Calculated properties

| formula | space group | system | functional | remark | result |
|---|---|---|---|---|---|
| MgInGaS4 | I-4 | - | r2SCAN meta-GGA | - | rms thermal displacement of Mg atoms parallel to c at 298 K 0.124 angstrom; rms vibrational amplitude of magnesium in a direction perpendicular to c at 298 K 0.110 angstrom; rms thermal displacement of In atoms parallel to c at 298 K 0.098 angstrom; rms vibrational amplitude of indium in a direction perpendicular to c at 298 K 0.115 angstrom; rms thermal displacement of Ga atoms parallel to c at 298 K 0.102 angstrom; rms vibrational amplitude of gallium in a direction perpendicular to c at 298 K 0.100 angstrom |
| orthorhombic Ba3CeTe7 | Imm2 | temperature: 600, bands: hse06, carriers: holes, doping: 19 | AMSET without the carriers' screening of phonons (r²SCAN's bands fitted to HSE06's, with spin-orbit coupling) | - | μp at 600 K from AMSET 1 cm²/Vs; hole mobility μh at 600 K along the second-highest-mobility axis (AMSET) 1 cm²/Vs; relative contribution of polar optical phonons to hole scattering in the pure crystal at 600 K 94 %; hole POP scattering rate at 600 K (undoped crystal) 349.6 per ps; AMSET-calculated mobility at 600 K for a hole concentration of 10¹⁹ cm⁻³ 1 cm²/Vs; σ (p = 10¹⁹ cm⁻³, 600 K, AMSET) 2 S/cm |
| Hf4GaSnN2 | P-6m2 | - | r2SCAN meta-GGA | - | electronic DOS at the Fermi energy 0.36 per eV per atom |
| spinel HgCr2Se4 | - | - | vdW-DF2 | - | formation enthalpy -0.41 eV atom⁻¹ |
| tetragonal PbZnTe2 | P-4m2 | on the lattice of HgZnTe2 | HSE06 hybrid DFT | - | mean distance to the closest neighbouring atom 2.713 angstrom; avg. NN distance at the Pb site (4 neighbors) 2.962 angstrom |
| hexagonal FeMoN2 | P63/mmc | - | r2SCAN meta-GGA | - | formation enthalpy -0.40 eV atom⁻¹ |
| tetragonal ScIr4ZnGa2 | P4/mmm | - | r2SCAN meta-GGA | - | bare conduction-electron plasma energy Ep 4.83 eV; position of the lowest plasmon resonance 19.59 eV; solar energy absorption of an opaque layer 49 %; daylight transmittance of a 10 nm film 24 %; hyperbolic spectral bandwidth Δ(ħω) 0.00 eV; mean interband ε″ (800–2500 nm) 17 |
| monoclinic Ag3AsS3 | C2/c | - | r2SCAN meta-GGA | - | electron effective mass mn* (density of states) 4.1 m₀; conduction band effective density of states Nc at room temperature 2.1e+20 cm⁻³; E_CB2 − E_CB1 0.01 eV; mh 1.2 m₀; valence-band density-of-states effective mass 2.5 m₀; effective density of states for holes at room temperature 9.7e+19 cm⁻³ |
| orthorhombic LaIn2 | Imma | (101) slab, La-terminated, with 2 In beneath | r2SCAN meta-GGA | - | shift of the outer La atoms toward the vacuum, relative to the slab midplane -0.22 angstrom |
| Ga2TeSe2 | I41md | holes | r²SCAN with spin–orbit coupling | - | Seebeck coefficient S at T = 600 K and doping concentration 1e+18 cm⁻³ 579 μV/K; Seebeck coefficient S at T = 600 K and doping concentration 1e+19 cm⁻³ 384 μV/K; Seebeck coefficient S at T = 600 K and doping concentration 1e+20 cm⁻³ 214 μV/K; Seebeck coefficient S at T = 600 K and doping concentration 1e+21 cm⁻³ 110 μV/K |
| hexagonal ErMn6Ge6 | P6/mmm | - | r2SCAN meta-GGA | - | largest local spin moment inside an atomic sphere, neglecting 4f moments 2.44 μB; energy by which the best altermagnetic configuration is favored over the best non-altermagnetic one -178 meV per magnetic atom |
| P3121 IrGe4(0001) on Cmcm TlI(010) | - | - | r²SCAN+rVV10 | - | minimum interfacial distance 2.81 angstrom |
| monoclinic Ba8PdAg2Au | P2/m | - | r2SCAN meta-GGA | - | elastic modulus c44 8.1 GPa; elastic modulus c55 8.3 GPa; elastic modulus c66 6.3 GPa; elastic modulus c15 0.0 GPa; elastic modulus c25 -1.0 GPa; elastic modulus c35 0.5 GPa |
| skutterudite IrAs3 | - | - | rev-vdW-DF2 | - | formation enthalpy -0.38 eV atom⁻¹ |
| Bi2Fe2Al2O9 | Pbam | - | r²SCAN+U | - | compression modulus 101 GPa |
| Rh2Cm2O7 | Fd-3m | - | r2SCAN meta-GGA | - | site-projected magnetic moment of Rh -0.47 μB; site-projected magnetic moment of curium 6.20 μB |
| IrV3O9 | C2/c | V on Ir's site, in the growth that favours it most | r²SCAN with HSE06 band edges | further charges may be stable | formation energy at the VBM for charge state +2 -0.72 eV; formation energy at the VBM for charge state +1 -0.66 eV; formation energy at the VBM for charge state 0 0.03 eV |
| monoclinic NiAg2Cu3 | P2/m | - | BLYP | - | formation enthalpy 0.14 eV atom⁻¹ |
| tetragonal Cs2YbCl4 | I4/mmm | - | r²SCAN+rVV10 | - | electron effective mass mn* (density of states) 0.43 m₀; conduction band effective density of states Nc at room temperature 7e+18 cm⁻³; E_CB2 − E_CB1 0.35 eV; valence-band density-of-states effective mass 36 m₀; effective density of states for holes at room temperature 5.4e+21 cm⁻³; valence-band separation Ev1 − Ev2 0.00 eV |
| cubic PrAlO3 | - | holes | HSE06 hybrid DFT | - | Seebeck coefficient S at room temperature and doping concentration 1e+18 cm⁻³ 633 μV/K; Seebeck coefficient S at room temperature and doping concentration 1e+19 cm⁻³ 435 μV/K; Seebeck coefficient S at room temperature and doping concentration 1e+20 cm⁻³ 243 μV/K; Seebeck coefficient S at room temperature and doping concentration 1e+21 cm⁻³ 89 μV/K |
| C2/m TiO(001) on Pnna BiTaO4(010) | - | - | r²SCAN+rVV10 | this method failed a lab check: work of separation | W_sep 1.91 J m-2 |
| Ba8Bi4O3 | I4/mmm | - | r²SCAN+rVV10 | - | formation enthalpy -1.79 eV atom⁻¹ |
| Hf4C3O | Pm | no spin | r2SCAN meta-GGA | - | D_calc 12.89 g/cc; energy of cohesion 7.98 eV atom⁻¹; electronic density of states at the Fermi level N(EF) 0.206 per eV per atom |
| monoclinic HfNbSi2 | P21/m | - | r2SCAN meta-GGA | - | formation enthalpy -0.72 eV atom⁻¹ |